PET-MAD-S 1.6 (machine-learned potential) gives Sc<sub>4</sub>BS<sub>3</sub> [Cmmm] a cell volume V (Z = 2) of 277.0 Å³. PET-OMat-S (machine-learned potential) gives Fe2Co [Fmmm] a cell volume V of 137.6 Å³ and a number of formula units Z of 4. MACE-MPA-0+D3(BJ) (machine-learned potential) predicts that HfZrS3Se [C2/m] has a cell volume V of 536.2 Å³ and a number of formula units Z of 4. DFT (PBEsol) predicts that BaPt<sub>2</sub>As (barium platinum arsenide) [I-42d] has a cell volume V (Z = 4) of 432.6 Å³ and a volume per atom of 27.04 Å³. r2SCAN0 gives MgCu2-type GdAl<sub>2</sub> a cell volume V (Z = 8) of 493.9 Å³. hybrid DFT (HSE06) predicts that Sc<sub>3</sub>PdNi<sub>2</sub> intermetallic [P4/mmm] has a cell volume V (Z = 1) of 98.69 Å³ and a volume per atom of 16.45 Å³. MACE-MPA-0 (machine-learned potential) gives Ca<sub>3</sub>YPd<sub>4</sub> intermetallic [P4/mmm] a cell volume V of 176.2 Å³ and a number of formula units Z of 1. hybrid DFT (HSE06) predicts that Ca<sub>5</sub>Ir<sub>3</sub>S<sub>9</sub>O<sub>3</sub> [P-62m] (remark: doubtful) has a cell volume V of 404.7 Å³ and a number of atoms in the cell of 20.